Simulation summary

Within r2SCAN, cubic perovskite BaO3Ru is found to have an E above hull of 31 meV/atom, a cohesive energy Ec of 5.39 eV/atom, a DOS at the Fermi level of 0.25 per eV per atom, a γ_band of 2.90 mJ/(mol K²) and a mass density of 7.35 g/cm^3.